Q: What does PBEsol give for SnGe (P-3m1)?
A: The density is 5.554 g/cm³, the mean distance to the nearest neighbour is 2.611 Å, the lattice constant a is 4.280 Å, the lattice constant c is 7.214 Å and the mean distance from the Sn site to its 4 nearest neighbours is 2.724 Å.

Q: What does r²SCAN give for SrEu2Cl6 (#71) (remark: the magnetic order is undecided)?
A: The net magnetic moment is 1.56 μB per atom.

Task: estimate the vdW-DF-cx result for face-centered cubic gold (pressure: 3 GPa).
Answer: density of states within about 0.2 eV of the Fermi level 0.275 states/eV per atom and mean Fermi velocity 13.89 10⁵ m/s

Q: What does PBEsol give for stishovite (silicon dioxide) (#136)?
A: The bulk modulus is 295 GPa.
In the lab, it shows a bulk modulus of 316 GPa (stishovite (rutile structure), 298 K, adiabatic).

Q: What does HSE06 give for Na2CO3 (soda ash) (#15)?
A: The calculated band gap is 5.53 eV.

Q: What does r²SCAN give for H_{i} in Ca2YNi2 (#148)?
A: The binding energy of one added H atom is 1.01 eV, the volume that one added H atom takes up is -7.4 Å³ and the change of the cell's net moment with one H atom added is 0.69 μB.

Task: estimate the PBEsol result for OsIrAl2 (#225).
Answer: volume 13.3 Å³ per atom

Q: What does r²SCAN+rVV10 give for CsAg3Tl2P2 (#166)?
A: The shear modulus is 6 GPa and the Young's modulus is 16 GPa.

Task: estimate the r²SCAN result for KMgAs (#216).
Answer: formation energy -0.35 eV per atom

Task: estimate the r²SCAN, harmonic result for RbCdP (#194).
Answer: lowest optical phonon at Γ (negative if imaginary) by r2SCAN 46 cm⁻¹, highest phonon at Γ without the LO shift by r2SCAN 267 cm⁻¹, lowest phonon among the waves that double the cell (negative if imaginary) by r2SCAN 28 cm⁻¹, most imaginary phonon (negative, or 0 if there is none) by r2SCAN 0 cm⁻¹, highest phonon by r2SCAN 323 cm⁻¹ and mean phonon frequency by r2SCAN 129 cm⁻¹

Q: What does r²SCAN give for Na2PtP (#194)?
A: The density is 6.02 g/cm³, the cohesive energy is 3.33 eV/atom and the states at Fermi level is 0.354 per eV per atom.

Task: estimate the r²SCAN result for BaCu4As2 (#166).
Answer: formation energy -0.40 eV per atom